compound; symmetry; theory; remark; result
In2PtAc; Cmcm, orthorhombic; r2SCAN; -; "unit cell volume 408.3 Å³; number of atoms in the cell 16"
InTh; P213, cubic; PBEsol; -; "unit cell volume 229.4 Å³; number of atoms in the cell 8"
Zn2Mg2S3Se; P3m1, trigonal; PET-OMat-S (machine-learned potential); -; "unit cell volume 180.2 Å³; number of formula units Z 1"
Ge2Si5C; P3m1, trigonal; GFN1-xTB (tight binding); -; "unit cell volume 158.2 Å³; number of formula units Z 1"
CdMgPbO4; Imma, orthorhombic; r2SCAN+rVV10; -; unit cell volume (Z = 4) 372.4 Å³
In2Al2GaAs4Sb; Imm2; HSE06; -; "unit cell volume 523.1 Å³; number of formula units Z 2"
CAsF5N2OTe2; P21/c, monoclinic; r2SCAN+rVV10; -; "unit cell volume (48 atoms) 755.4 Å³; volume per atom 15.74 Å³"
MgMn5I12; C2/m; r2SCAN+U+rVV10; -; unit cell volume (36 atoms) 1225 Å³
Rh3Th7; P63mc, hexagonal; r2SCAN; -; "unit cell volume 546.8 Å³; number of formula units Z 2"
Ba2Si; Pnma; HSE06; -; unit cell volume (Z = 4) 463.4 Å³
AlGa2As2Sb; Cm, monoclinic; PET-OMat-S (machine-learned potential); -; "unit cell volume 308.3 Å³; number of formula units Z 2"
Cd3Al2O6; R3m; PBE; -; "unit cell volume (hexagonal axes) 429.4 Å³; number of formula units Z 3"
Ga2Y3N5; R-3m, rhombohedral; MACE-MPA-0 (machine-learned potential); -; unit cell volume (hexagonal axes, 30 atoms) 384.4 Å³
NiAg; Cmmm; PBEsol; -; unit cell volume (4 atoms) 54.68 Å³
Cu2Pt15Hf3; P4mm, tetragonal; PBE; -; "unit cell volume 315.6 Å³; number of formula units Z 1"
cubic rubidium niobate; -; r2SCANh; -; "unit cell volume 65.30 Å³; number of atoms in the cell 5"
Mg(ClO4)2·4H2O; C2/m; r2SCAN+rVV10; -; "unit cell volume 445.7 Å³; number of formula units Z 2"
CaIn2Bi2; P63/mmc; PBEsol; -; "unit cell volume 335.8 Å³; number of formula units Z 2"
BiAuOS; Cmme, orthorhombic; PBEsol; -; "unit cell volume 286.9 Å³; number of formula units Z 4"
SrZn2Te2O7; C2; r2SCAN; -; unit cell volume (Z = 2) 377.8 Å³
CrV2HfC4; R3m, rhombohedral; r2SCAN; doubtful; "unit cell volume (hexagonal axes) 235.0 Å³; number of formula units Z 3"
Co6PtMn5; Cmmm, orthorhombic; PBEsol; -; unit cell volume (Z = 2) 273.0 Å³
UCuGa; P63/mmc; PBEsol; -; unit cell volume (6 atoms) 100.4 Å³
Ba3Cs; Fm-3m, cubic; r2SCAN+rVV10; -; "unit cell volume 1132 Å³; number of atoms in the cell 16"